Calculated properties

NiSb2O4 (P42/mbc)
functional: harmonic phonons (r2SCAN+U+rVV10, with PBEsol+U's Born charges)
ratio of upper to lower edge of the lowest phonon band gap (r2SCAN+U, 1 if no gap): 1.06
vibrational zero-point energy at the r2SCAN+U level: 60.4 meV per atom
S_vib (298 K, r2SCAN+U): 162.4 J/(mol K)
harmonic lattice specific heat at T = 298 K at the r²SCAN+U level: 137.9 J/(mol K)

amorphous Fe0.61Co0.27B0.12
functional: r²SCAN
remark: a learned potential made the glass
S_vib at room temperature: 3.19 k_B per atom
phonon zero-point energy: 44.1 meV per atom

Y3Mg3Pt2Al (P-62m)
functional: r²SCAN
energy above the hull (EAH): 68 meV per atom
atomisation energy per atom: 4.34 eV/atom
DOS at the Fermi level: 0.74 per eV per atom
γ_band: 15.57 mJ/(mol K²)
mass per unit volume: 6.35 g/cm^3
formation energy E_f calculated with spin–orbit coupling (SOC): -0.723 eV/atom

NdCoGa (Pnma)
functional: r²SCAN
energy above the hull (EAH): 75 meV per atom
DOS at the Fermi level: 0.53 per eV per atom
γ_band: 3.75 mJ/(mol K²)
mass per unit volume: 7.77 g/cm^3
total magnetization excluding 4f moments: 0.00 μB per formula unit

AcB12H12 (P31c)
functional: r²SCAN
energy above the hull (EAH): 0.0 meV per atom
atomisation energy per atom: 4.53 eV/atom
DOS at the Fermi level: 0.18 per eV per atom
γ_band: 10.5 mJ/(mol K²)
mass per unit volume: 2.45 g/cm^3
formation energy E_f calculated with spin–orbit coupling (SOC): -0.295 eV/atom

Ta4Mo3Fe (Pmmm)
functional: r²SCAN
energy above the hull (EAH): 29 meV per atom
atomisation energy per atom: 6.82 eV/atom
DOS at the Fermi level: 0.53 per eV per atom
γ_band: 10.00 mJ/(mol K²)
mass per unit volume: 13.75 g/cm^3
formation energy E_f calculated with spin–orbit coupling (SOC): -0.151 eV/atom

Ba4AuIn (C2/c)
functional: r²SCAN
energy above the hull (EAH): 55 meV per atom
atomisation energy per atom: 2.78 eV/atom
DOS at the Fermi level: 0.91 per eV per atom
γ_band: 12.84 mJ/(mol K²)
mass per unit volume: 5.24 g/cm^3
formation energy E_f calculated with spin–orbit coupling (SOC): -0.457 eV/atom

RuGeSi (P4/nmm)
functional: PBEsol+DMFT
γ: 2.367 mJ/(mol K²)